Computed values

When orthorhombic AlS$_{3}$Y (#62) is calculated with r2SCAN, the volume of the conventional unit cell is 422.0 Å³, the number of atoms in the cell is 20 and the volume per atom is 21.10 Å³.

When InScNAs (P3m1) is calculated with r2SCAN, the volume of the conventional unit cell (4 atoms) is 82.16 Å³.

We ran HSE06 on monoclinic Li$_{23}$NaNb$_{8}$O$_{32}$ (#8) and found that its volume of the conventional unit cell is 1199 Å³, its number of formula units Z is 2 and its volume per atom is 9.370 Å³.

When tetragonal Cs$_{2}$AlF$_{5}$ (cesium pentafluoroaluminate) (#123) is calculated with MS0, the volume of the conventional unit cell (Z = 1) is 168.8 Å³ and the volume per atom is 21.10 Å³.

We ran r2SCAN on monoclinic P$_{4}$Sc$_{3}$Y$_{4}$Zr (#12) and found that its volume of the conventional unit cell (24 atoms) is 501.4 Å³.

We ran vdW-DF3-opt1 on orthorhombic AlAsIn$_{3}$N$_{3}$ (#25) and found that its volume of the conventional unit cell (8 atoms) is 135.4 Å³.

When rhombohedral Cl$_{3}$I$_{3}$K$_{2}$Te (#160) is calculated with PET-OMat-S (machine-learned potential), the volume of the conventional unit cell (hexagonal axes) is 1107 Å³, the number of formula units Z is 3 and the volume per atom is 41.02 Å³.

When cubic BiGdPt (#216) is calculated with CHGNet 0.3.0 (machine-learned potential), the volume of the conventional unit cell is 314.8 Å³ and the number of formula units Z is 4.

When monoclinic AlGaO$_{3}$ (#8) is calculated with vdW-DF2, the volume of the conventional unit cell is 217.4 Å³ and the number of atoms in the cell is 20.

When tetragonal AlGa$_{2}$Pd$_{4}$Sc (#123) is calculated with HSE06, the volume of the conventional unit cell is 121.6 Å³ and the number of formula units Z is 1.

We ran r2SCAN on Cs2Cr2O7 (C2/c) and found that its volume of the conventional unit cell is 881.3 Å³ and its number of formula units Z is 4.

We ran r2SCAN on orthorhombic ordered Mg$_{0.75}$Hg$_{0.25}$S (#25) and found that its volume of the conventional unit cell (8 atoms) is 187.1 Å³ and its volume per atom is 23.38 Å³.

When orthorhombic LiNiPO$_{4}$ (lithium nickel phosphate) (#62) is calculated with revPBE, the volume of the conventional unit cell (28 atoms) is 292.3 Å³.

We ran r2SCAN+rVV10 on orthorhombic NNaO$_{2}$W (#19) and found that its volume of the conventional unit cell is 230.0 Å³, its number of formula units Z is 4 and its volume per atom is 11.50 Å³.

We ran r2SCAN on Rh4PtAl5 (P4/mmm) and found that its volume of the conventional unit cell is 134.6 Å³ and its number of formula units Z is 1.

We ran r2SCAN on rhombohedral GaLuO$_{3}$ (#167) and found that its volume of the conventional unit cell (hexagonal axes, Z = 6) is 391.2 Å³.

When C10H24Cu2N4O8 (P-1) is calculated with rVV10 (remark: not the ground state), the volume of the conventional unit cell is 404.1 Å³ and the number of formula units Z is 1.

When orthorhombic GeInLa$_{2}$ (#38) is calculated with r2SCAN, the volume of the conventional unit cell is 240.0 Å³ and the number of atoms in the cell is 8.

When V2O3F (Pmma) is calculated with r2SCAN+U, the volume of the conventional unit cell (12 atoms) is 124.6 Å³ and the volume per atom is 10.38 Å³.

We ran r2SCAN on Nd4InSe3 (I4/mmm) and found that its volume of the conventional unit cell is 451.4 Å³, its number of formula units Z is 2 and its volume per atom is 28.21 Å³.

When Co7AuAs16O48 (C2/m) is calculated with HSE06, the volume of the conventional unit cell is 1450 Å³, the number of formula units Z is 2 and the volume per atom is 10.07 Å³.

We ran r2SCAN on trigonal BaIO$_{6}$Rh (#149) (remark: doubtful: two programs disagree under PBEsol) and found that its volume of the conventional unit cell (Z = 1) is 137.5 Å³.

We ran r2SCAN+rVV10 on tetragonal ordered Mg$_{0.75}$Hg$_{0.25}$Te (#115) and found that its volume of the conventional unit cell is 269.7 Å³ and its number of atoms in the cell is 8.

We ran PBE+D2 on trigonal Mg$_{3}$Sb$_{2}$ (magnesium antimonide) (#164) and found that its volume of the conventional unit cell is 129.3 Å³, its number of atoms in the cell is 5 and its volume per atom is 25.86 Å³.

When tetragonal N$_{2}$PoTh$_{2}$ (#139) is calculated with r2SCAN+rVV10, the volume of the conventional unit cell (10 atoms) is 225.1 Å³.

When WC-type NbN (P-6m2) is calculated with PBE, the volume of the conventional unit cell (2 atoms) is 21.86 Å³.

We ran LDA+U on Heusler Cu$_{2}$InSc (#225) and found that its volume of the conventional unit cell is 242.5 Å³ and its number of formula units Z is 4.

We ran AM05 on Ba4MgZn3Ge4 (Imm2) and found that its volume of the conventional unit cell is 670.4 Å³, its number of formula units Z is 2 and its volume per atom is 27.93 Å³.

We ran r2SCAN on rhombohedral MgNY$_{3}$ (#167) and found that its volume of the conventional unit cell (hexagonal axes) is 695.4 Å³ and its number of formula units Z is 6.

We ran r2SCAN on monoclinic B$_{8}$MnV (#10) and found that its volume of the conventional unit cell (Z = 1) is 74.20 Å³.

When Mg4Ni3 (C2/m) is calculated with PBEsol, the volume of the conventional unit cell is 221.8 Å³ and the number of atoms in the cell is 14.

We ran r2SCAN on orthorhombic Hf$_{3}$MgN (#63) and found that its volume of the conventional unit cell (20 atoms) is 355.2 Å³.